Computed values

compound	symmetry	functional	remark	result
tetragonal Mn2LiKP2	P4/nmm, tetragonal	DFT-r2SCAN	-	volume of the unit cell (12 atoms) 234.5 Å³; volume per atom 19.54 Å³
tetragonal SnZn2Sc2	P4/mbm, tetragonal	DFT-r2SCAN	-	volume of the unit cell (10 atoms) 194.9 Å³
cubic cobalt ferrite (CoFe2O4)	Fd-3m, cubic	DFT-r2SCAN	doubtful	volume of the unit cell (Z = 8) 601.4 Å³
tetragonal AlFeSr2PO3	P4/nmm, tetragonal	DFT-r2SCAN	-	volume of the unit cell 227.7 Å³; number of atoms in the cell 16; volume per atom 14.23 Å³
Hg4BeTe5	Imm2	MACE-MPA-0+D3(BJ) (machine-learned potential)	-	volume of the unit cell (20 atoms) 643.7 Å³; volume per atom 32.19 Å³
monoclinic NaO2Cl	C2/c, monoclinic	MACE-MPA-0 (machine-learned potential)	-	volume of the unit cell (Z = 4) 254.8 Å³
triclinic Al2Be3Na2F14	P1, triclinic	r2SCAN+rVV10	-	volume of the unit cell 532.6 Å³; number of formula units Z 2
hcp metallic silver	-	SCC-DFTB (tight binding)	-	volume of the unit cell (2 atoms) 38.59 Å³
trigonal Sn2AgAu2	P3m1, trigonal	DFT-PBEsol	-	volume of the unit cell (Z = 1) 108.8 Å³
rhombohedral Pb2OS	R-3m, rhombohedral	DFT-PBEsol	-	volume of the unit cell (hexagonal axes) 252.8 Å³; number of atoms in the cell 12
Ga4SnSb2Te	I-4	HSEsol	-	volume of the unit cell 456.8 Å³; number of atoms in the cell 16; volume per atom 28.55 Å³
Ca2TaTe4	Immm	DFT-r2SCAN	-	volume of the unit cell (Z = 2) 432.0 Å³
trigonal Ni2NbScP16	P312, trigonal	DFT-r2SCAN	-	volume of the unit cell (Z = 1) 315.2 Å³
CaMgSnPBr3	Pmmm	DFT-r2SCAN	-	volume of the unit cell (Z = 1) 194.2 Å³; volume per atom 27.74 Å³
triclinic tellurium chloropentafluoride (TeClF5)	P-1, triclinic	r2SCAN+D4	-	volume of the unit cell 244.3 Å³; number of atoms in the cell 14
rhombohedral GaAl3P2Bi2	R3m, rhombohedral	N12	-	volume of the unit cell (hexagonal axes) 607.6 Å³; number of atoms in the cell 24
BaSr2TeO6	I-4	DFT-r2SCAN	-	volume of the unit cell 308.2 Å³; number of atoms in the cell 20
hexagonal PdAu	P63/mmc, hexagonal	MACE-MPA-0 (machine-learned potential)	-	volume of the unit cell 81.04 Å³; number of atoms in the cell 4; volume per atom 20.26 Å³
monoclinic GeHf2SnSi2N8	Pm, monoclinic	DFT-PBEsol	-	volume of the unit cell 192.6 Å³; number of atoms in the cell 14
trigonal FeBaSO6	P312, trigonal	r2SCAN+rVV10	-	volume of the unit cell (Z = 1) 111.7 Å³
tetragonal Ga4Sc2Er	I4/mmm, tetragonal	MACE-MPA-0 (machine-learned potential)	-	volume of the unit cell 280.4 Å³; number of formula units Z 2
trigonal dipotassium hexafluorostannate (K2SnF6)	P-3m1, trigonal	rSCAN	-	volume of the unit cell 135.1 Å³; number of formula units Z 1
tetragonal Al2InNi3	P4/mmm, tetragonal	HSE12s	-	volume of the unit cell (6 atoms) 76.64 Å³
rhombohedral GaSb3Se4Te2	R3m, rhombohedral	rVV10	-	volume of the unit cell (hexagonal axes, 30 atoms) 857.7 Å³
triclinic CoBi2Te5	P1, triclinic	r2SCAN+rVV10	-	volume of the unit cell 2462 Å³; number of atoms in the cell 80
monoclinic BiSc4Se3	P2/c, monoclinic	SevenNet-0 (machine-learned potential)	-	volume of the unit cell (16 atoms) 359.5 Å³
stannite CdAg2GeSe4	-	DFT-HSE06	-	volume of the unit cell (Z = 2) 426.4 Å³
tetragonal V2HgTeO8	P-4, tetragonal	DFT-r2SCAN	-	volume of the unit cell (Z = 2) 440.6 Å³; volume per atom 18.36 Å³
cubic Pt3Si	Pm-3m, cubic	DFT-r2SCAN	-	volume of the unit cell 58.40 Å³; number of formula units Z 1
rhombohedral Be3MgS2Te2	R3m, rhombohedral	PET-OMAD-S (machine-learned potential)	-	volume of the unit cell (hexagonal axes, 24 atoms) 481.9 Å³
cubic GaLuY6O	F-43m, cubic	DFT-PBEsol	-	volume of the unit cell 900.8 Å³; number of atoms in the cell 36; volume per atom 25.02 Å³
orthorhombic Sn2PbCl6	P212121, orthorhombic	r2SCAN+rVV10	-	volume of the unit cell 933.1 Å³; number of atoms in the cell 36; volume per atom 25.92 Å³